Simulation summary

With DD-RSH-CAM, we obtain for C₁₀H₁₄O₄Pt (P1̄) a computed band gap of 5.6 eV.
Calculations on Hf2PTe (P63/mmc) with DFT (r2SCAN) yield a mean Bader basin volume (Hf) of 14.5 Å³, a mean Bader basin volume (P) of 22.8 Å³ and a mean Bader basin volume (Te) of 31.8 Å³.